1. NbTiO₄ (I-4m2): DFT-r2SCAN net moment 0.77 μB per formula unit
2. Rh₄GeSbAs₂ (Pm): r²SCAN+rVV10 net moment 0.00 μB per formula unit
3. NiCuSi (P6₃/mmc): DFT-r2SCAN net moment 0.00 μB per formula unit
4. YZrO2N (P-3m1): DFT-r2SCAN net moment 0.00 μB per formula unit
5. SmZn₂Al₂ (I4/mmm): DFT-r2SCAN (remark: 4f moments left out) net moment 0.00 μB per formula unit
6. Li5Ni6Cu9 (R-3m): DFT-r2SCAN net moment 0.00 μB per formula unit
7. Ba₂La₂Co₄O₁₁ (Pmmm): DFT-r2SCAN net moment 0.00 μB per formula unit
8. K₂TaNbO₆ (Cm): r²SCAN+rVV10 net moment 0.00 μB per formula unit
9. Yb₂SbH (P4/nmm): r²SCAN+rVV10 net moment 0.00 μB per formula unit
10. GdSnS (P4/nmm): DFT-HSE06 (remark: another spin order may be lower) net moment 7.03 μB per formula unit
11. RuCu₂Al₂ (I4/mmm): DFT-r2SCAN net moment 0.00 μB per formula unit
12. TiSTe (P-6m2): r²SCAN+rVV10 net moment 0.05 μB per formula unit
13. SnVMoSe₆ (P3m1): rev-vdW-DF2 (remark: another spin order may be lower) net moment 1.10 μB per formula unit
14. MnPtSe4 (C2/m): BEEF-vdW (remark: doubtful: it relaxed to a cell whose proportions differ from the given one's by over 8%; other calculations of this phase find no net moment) net moment 3.0 μB per formula unit
15. Sr₂NiIn₂O₆ (Cmce): DFT-r2SCAN (remark: another spin order may be lower) net moment 1.52 μB per formula unit
16. Na₆Cu₃ZrTi₂O₁₂ (C2/m): DFT-r2SCAN net moment 0.00 μB per formula unit